Calculated properties

| formula | space group | system | method | remark | result |
|---|---|---|---|---|---|
| RbHoSnI6 | P312 | - | r²SCAN+rVV10 | 4f levels left out | computed min. direct gap 3.11 eV; computed band gap including spin-orbit coupling 2.84 eV; computed spin-orbit-corrected direct band-gap energy 2.84 eV |
| Sr2MgUO6 | P21/c | Nb on U's site | r²SCAN with HSE06 band edges | - | zero-phonon line (ZPL) for electron capture at q = 0 2.98 eV; structural relaxation energy after a defect of charge 0 captures an electron 1.09 eV; average phonon energy for electron capture in charge state 0 50 meV; lower-bound Huang-Rhys factor for capture of an electron by the defect with charge 0 21.9; classical electron capture barrier ΔE<sub>b</sub> (initial charge 0) 0.82 eV; emission maximum assuming radiative electron capture by a center of charge 0 1.89 eV |
| CsAgPb2Cl7 | I-4m2 | - | r²SCAN+rVV10 | - | absorptive part of the interband relative permittivity at 3 eV 1.0; absorptive part of the interband relative permittivity at 5 eV 3.0 |
| amorphous Al54K30B8Si8 oxide | - | - | DFT-r2SCAN | a learned potential made the glass | static dielectric constant 6.49 |